Formula, Symmetry, Case, Theory, Surface energy [J/m²]
Ca7Cu8ZnO16, "P4mm, no. 99", (102) face, DFT-r2SCAN, 1.1
WC-type HfS, -, (20-21) face, r2SCAN+rVV10, 2.1
VSi2, "F222, no. 22", (011) face, DFT-r2SCAN, 2.1
Ti2Zn5Si, "Pbam, no. 55", "(100) face, film 10.9 angstroms in thickness", DFT-PBEsol, 2.1
CrRu3Si2, P-3m1, (11-20) surface, DFT-r2SCAN, 2.3
GaAlAsSb, "Pmm2, no. 25", "(100) face, film 10.5 angstroms in thickness", DFT-HSE06, 0.6
Ti5Fe4Ga, P4/mmm, "(101) surface, 11.5 Å film", DFT-PBEsol, 2.8
HgZn2SbI3, "Pmm2, no. 25", (100) face, r2SCAN+rVV10, 0.2
Ca3SbN, "Pm-3m, no. 221", (210) face, DFT-r2SCAN, 1.1
Pt3Be2, "P-3m1, no. 164", (01-11) face, DFT-r2SCAN, 2.0
Y2PbO, "P4/nmm, no. 129", (001) face, DFT-r2SCAN, 0.6
Y3CdN, "Imma, no. 74", (101) face, DFT-r2SCAN, 1.2
ScPtP, "Pnma, no. 62", "(001) face, top layer Pt, then P", DFT-r2SCAN, 1.6
GaSi4Te, "R3m, no. 160", (0001) face, r2SCAN+D4, 0.1
ZnTaO3, "P-31m, no. 162", (10-11) face, DFT-r2SCAN, 0.6
Pt6Si5, "P21/m, no. 11", (115) face, DFT-r2SCAN, 1.6
ScGe, Pnma, "(001) surface, 8.1 Å film", DFT-r2SCAN, 1.7
MnRu3, "Pm-3m, no. 221", (110) face, DFT-r2SCAN, 2.6
TiTa4Re4Os, "R-3m, no. 166", (11-23) face, DFT-r2SCAN, 3.7
YNiAl2, "Cmmm, no. 65", "(100) face, film 10.4 angstroms in thickness", DFT-PBEsol, 1.7
Sc2ZnAl, "Fm-3m, no. 225", (331) face, r2SCAN+rVV10, 1.7
Ag4Cu, "P4/nmm, no. 129", "(100) face, film 11.4 angstroms in thickness", EAM (force field), 1.0
CsDyCdTe3, "Cmcm, no. 63", "(021) face, top layer half a plane of Dy, then Te", r2SCAN+rVV10, 0.5
La2Ga2Se, "R-3m, no. 166", (01-12) face, r2SCAN+D4, 1.2